Computed values

## monoclinic Zn3Pt3Ge2 [Pm, No. 6]
GGA-PBEsol results
volume of the unit cell (Z = 1): 124.7 Å³

## trigonal WTa2CN2 [P3m1, No. 156]
GGA-PBEsol results
unit cell volume: 63.31 Å³
number of atoms in the cell: 6

## TiTaGe2Si2 [F222]
PET-OMat-S (machine-learned potential) results
cell volume: 368.4 Å³
number of atoms in the cell: 24

## orthorhombic Ni6Sc5Mg [Immm, No. 71]
HSE results
conventional cell volume: 370.3 Å³
number of formula units Z: 2